Formula	Symmetry	System	Method	Remark	Result
Ag₂CeCl₈Rb	P1̄, no. 2	-	r2SCAN+rVV10	-	E above hull 80 meV per atom; cohesive energy Ec 3.40 eV per atom; ρ 3.60 g cm⁻³
NNa₅O₄W	Cmc2₁, no. 36	-	r²SCAN	signs depend on the cell's orientation	electronic contribution to the Pockels coefficient r33 -0.75 pm/V; electronic contribution to the Pockels coefficient r23 0.61 pm/V; electronic contribution to the Pockels coefficient r42 0.62 pm/V; electronic contribution to the Pockels coefficient r51 0.14 pm/V; electronic contribution to the Pockels coefficient r13 0.14 pm/V
MoNi₄	R3̄m, no. 166	-	PBEsol+SOC	doubtful	near-Fermi-level density of states (DOS, window half-width ≈ 0.2 eV) 1.622 states/eV per atom
sapphire (alumina)	-	Cu-C pair (Cuᵢ–C_O)	PBE0	C_O–Cu_i(+8) may not be converged; C_O(+6) may not be converged; a level of C_O–Cu_i may be missing	binding energy Eb for C_O⁶⁺ + Cuᵢ²⁺ -> (C_O–Cuᵢ)⁸⁺ (> 0 is attractive) -3.06 eV
AgHg₃O₆Sb	R3̄c, no. 167	-	r²SCAN	-	Sb 5p orbital occupancy per atom 1.1; band center ε_5p − E_VBM of occupied Sb states -5.05 eV; O 2p orbital occupancy per atom 5.1; band center ε_2p − E_VBM of occupied O states -3.00 eV
O₈Rb₃Ru₂Tl	P3̄m1, no. 164	-	r²SCAN	-	ΔEf -1.32 eV per atom
ordered Ti₀.₅Zr₀.₅SnBi	P4mm, no. 99	-	PET-MAD-S 1.6 (machine-learned potential)	-	modulus of rigidity (Hill average) 44.81 GPa; Hill-averaged Young's modulus 114.0 GPa; C11 133.9 GPa; C12 75.51 GPa; C13 45.27 GPa; C33 149.9 GPa
cubic Y2O3	Ia-3	interstitial Pd	HSE	further charges may be stable	zero-phonon transition energy for hole capture by the q = 0 defect 2.90 eV; lattice reorganization energy λ (h⁺ capture, initial q = 0) 1.83 eV; emission peak energy for radiative hole capture in charge state 0 1.07 eV; emission FWHM at room temperature for hole capture in charge state 0 0.77 eV
GeSbSe	C2/m, no. 12	nanosheet, 1 layer	MACE-MPA-0+D3(BJ) (machine-learned potential)	-	cleaving energy 0.45 J/m2
C₁₀H₁₆N₄O₄	P2₁/c, no. 14	at 2 GPa	r2SCAN+D3(BJ)	-	unit-cell edge length a 4.794 Å; b lattice parameter 22.13 Å; c 6.883 Å; ρ 1.496 g cm⁻³; average nearest-neighbor distance 1.114 Å; d_min(N–first shell) 1.030 Å
bixbyite indium oxide	-	F-C pair (F_O–C_O)	HSE	the host may rearrange around C_O–F_O(+5); C_O–F_O(+5) may not be converged	metastable (6+/5+) level relative to the valence band maximum 0.89 eV; metastable (6+/5+) level's depth below the conduction band minimum 1.71 eV; metastable (5+/4+) level relative to the valence band maximum 2.12 eV; metastable (5+/4+) level's depth below the conduction band minimum 0.48 eV
La5Ge3S	P63/mcm	-	r²SCAN	-	average Bader charge of La 1.41 e; average Bader charge of Ge -1.88 e; average Bader charge of S -1.39 e
C₆H₄Cl₄GaNSTe	P1̄, no. 2	-	r2SCAN+rVV10	-	ΔEf -0.33 eV per atom
CuGd₃GeS₇	P6₃, no. 173	-	r²SCAN	-	Pugh's ratio B/G 1.97; P-wave velocity VP 4.56 km s⁻¹; shear sound velocity 2.51 km s⁻¹; average sound velocity 2.80 km s⁻¹; Debye temp. 303 K; minimum lattice thermal conductivity κ_min 0.70 W/m·K
I4₁/amd Sn(100) grown on Pnma LaScO₃(100), lattice match 2	-	-	r2SCAN+rVV10	this method failed a lab check: work of separation	interface separation energy 0.819 J/m2
Ca₂O₁₀Si₂SnTi	P1̄, no. 2	at 300 K	r²SCAN	-	frequency ω at which the normalized cumulative κL of 100 nm grains reaches 50% 114 cm⁻¹; frequency ω at which the normalized cumulative κL of 100 nm grains reaches 90% 383 cm⁻¹